DFT results

MACE-MPA-0 (machine-learned potential) run on Ba2Au2Sn [Immm] finished: G_VRH = 17.57 GPa, modulus of elasticity (Hill average) = 45.70 GPa, VRH Poisson's ratio = 0.300, longitudinal sound velocity v_l (polycrystalline) = 2.719 km s⁻¹, speed of sound (shear waves, polycrystal) = 1.452 km s⁻¹, Debye temperature from elastic wave velocities = 153.1 K
r²SCAN run on tetragonal Sr2ScIr4Ge3 [No. 115] finished: Sr 4d contribution to N(E_F) in states per eV per Sr atom = 0.40, Sc 3d contribution to N(E_F) in states per eV per Sc atom = 0.46, Ir 5d contribution to N(E_F) in states per eV per Ir atom = 0.33, Ge 4s contribution to N(E_F) in states per eV per Ge atom = 0.049, Ge 4p contribution to N(E_F) in states per eV per Ge atom = 0.27
GGA-PBEsol run on rhombohedral Sr2AuO2Br [No. 166] finished: lowest ω_opt(Γ) (< 0 if imaginary) = 52.95 cm-1, mean electronic dielectric constant ε_∞ = 4.006, long-wavelength refractive index n_∞ averaged over polarisation directions = 2.002, Δn (n_e − n_o) = -0.006
HSE run on orthorhombic GeAsSe [No. 52], H in an interstitial position (H_i) finished: (+1/−1) transition level above the valence band = 1.74 eV, (+1/−1) transition level below the conduction band = 0.57 eV